## intermetallic YNi$_{2}$Al$_{3}$ (space group No. 191)
r²SCAN results
ħω_p,a: 3.6 eV
plasma energy along the c axis: 4.7 eV

## selenium monosulfide (space group No. 5)
r²SCAN+rVV10 results
EFG V$_{zz}$ (Se): -58.3 ×10²¹ V/m²
selenium electric field gradient (EFG) asymmetry parameter: 0.46
EFG V$_{zz}$ (S): -24.8 ×10²¹ V/m²
sulfur electric field gradient (EFG) asymmetry parameter: 0.63
absolute value of the nuclear quadrupole coupling constant of sulfur: 41.7 MHz
highest nuclear quadrupole resonance frequency of sulfur: 22.2 MHz

## Ti2MoPt (space group P4/mmm)
HSE results
electronic density of states near the Fermi level (within about 0.2 eV): 0.474 states/eV per atom

## monolayer MoSi2N4 on Pd(111)
r²SCAN+rVV10 results
W$_{ad}$ (unrelaxed): 0.638 J/m²
interlayer distance: 2.75 angstrom
work function Φ of the contact: 5.30 eV
vacuum level shift on adding the 2D layer: -1.10 eV

## kagome iron monogermanide
revPBE+D3 results
remark: in its own antiferromagnetic order
magnetization M: 0.0 μB per atom
measured: FeGe (B20, P213): saturation moment per atom 0.5 μB (bulk, field-saturated helimagnet)

## FeRhGe (iron rhodium germanide) (space group No. 129)
r²SCAN results
bulk modulus K: 188 GPa

## TaOAt2 (space group C2/m)
r²SCAN with spin–orbit coupling results
valence-band spin splitting: 0.00 meV
valence-band spin-splitting coefficient α: 0.00 eV Å
spin splitting of the conduction band: 0.00 meV
spin-splitting parameter α of the conduction band: 0.00 eV Å

## palladium monoselenide (space group No. 84), free holes
r²SCAN with spin–orbit coupling results
remark: The undoped crystal's own electrons and holes change the coefficient by 10 μV/K or more up to 10²⁰ per cm³ at 300 K, up to 10²¹ at 600 K and up to 10²¹ at 900 K, and the second set's often at heavier doping and lower temperature too. Those values, of which some even have their sign reversed, hang on the overlap, and on giving electrons and holes the same relaxation time. r2SCAN can close a real gap. HSE06 gives these bands a gap of 0.29 eV
S (900 K, doping 1e+18 cm⁻³): -38 μV K⁻¹
S (900 K, doping 1e+19 cm⁻³): -36 μV K⁻¹
S (900 K, doping 1e+20 cm⁻³): -15 μV K⁻¹
S (900 K, doping 1e+21 cm⁻³): 87 μV K⁻¹

## R-3m PdCoO2(0001) on R-3m Bi2Te3(0001)
r²SCAN+rVV10 results
remark: this method failed a lab check: work of separation
W$_{sep}$: 2.24 J/m²

## TaFeB (tantalum iron boride) (space group No. 189)
r²SCAN results
√⟨u²⟩ per Cartesian component for Ta at 298 K: 0.046 angstrom
√⟨u²⟩ per Cartesian component for Fe at 298 K: 0.053 angstrom
√⟨u²⟩ per Cartesian component for B at 298 K: 0.065 angstrom

## Y2GaAl3 (space group Pmm2)
r²SCAN results
EFG V$_{zz}$ (Ga): 5.23 ×10²¹ V/m²
gallium electric field gradient (EFG) asymmetry parameter: 0.00
absolute value of the nuclear quadrupole coupling constant of gallium: 21.6 MHz
highest nuclear quadrupole resonance frequency of gallium: 10.8 MHz

## NaSrInBr$_{6}$ (sodium strontium indium bromide) (space group No. 163)
r²SCAN+rVV10 results
energy above the convex hull: 40 meV atom⁻¹
energy of cohesion: 3.24 eV per atom
volumetric mass density: 4.04 g/cm³

## ordered TiIn$_{0.75}$Al$_{0.25}$ (space group No. 123)
r²SCAN results
magnetization M: 0.0 μB per atom

## CaCu$_{4}$Sb$_{2}$ (calcium copper antimonide) (space group No. 166)
r²SCAN results
volumetric mass density: 6.96 g/cm³

## ordered Mg$_{0.5}$Zn$_{0.5}$S (space group No. 33), +1% biaxial strain parallel to (001), zero out-of-plane strain
r²SCAN+D4 results
strain energy per atom: 2.089 meV atom⁻¹
average in-plane normal stress (+ tensile, − compressive): 1.568 GPa

## LiMnI$_{4}$ (lithium manganese iodide) (space group No. 10)
r²SCAN+U+rVV10 results
Mn magnetic moment: 4.38 μB